First-principles data

Formula	Symmetry	Functional	Remark	Result
PbVO2Se	P4/mmm	DFT (PBE)	-	volume of the conventional unit cell 80.71 Å³; number of formula units Z 1
BaTiN2	I-42d	r²SCAN+SOC	-	volume of the conventional unit cell (Z = 4) 272.6 Å³
Sc₂NaInSe₄	P2/m	DFT (r2SCAN)	-	volume of the conventional unit cell 195.5 Å³; number of formula units Z 1
La₄In₅Se₁₃	Pbam	SevenNet-0 (machine-learned potential)	-	volume of the conventional unit cell (44 atoms) 1224 Å³
CdMnIn2Cl6	R-3	r²SCAN+U+rVV10	-	volume of the conventional unit cell (hexagonal axes) 771.3 Å³; number of formula units Z 3
MnAl	Pm3̄m	DFT (PBEsol)	-	volume of the conventional unit cell 24.75 Å³; number of formula units Z 1
Mg₂Ga₂S₅	P3̄m1	r²SCAN+rVV10	-	volume of the conventional unit cell 179.5 Å³; number of atoms in the cell 9
C₂H₃P	Cmc2₁	HSE06+D3	doubtful: two programs disagree under rVV10	volume of the conventional unit cell (24 atoms) 344.5 Å³; volume per atom 14.35 Å³
Pd₂CuHg	I4/mmm	DFT (r2SCAN)	-	volume of the conventional unit cell 123.3 Å³; number of atoms in the cell 8
Fe₂Co₄Pd₃Pt₃	Cm	EAM (force field)	-	volume of the conventional unit cell 313.7 Å³; number of formula units Z 2; volume per atom 13.07 Å³
Ce2FePt3Si4	P-4m2	DFT (r2SCAN)	-	volume of the conventional unit cell 175.2 Å³; number of atoms in the cell 10
GaAl5P6	P-4m2	DFT (LDA)	-	volume of the conventional unit cell 241.0 Å³; number of formula units Z 1; volume per atom 20.09 Å³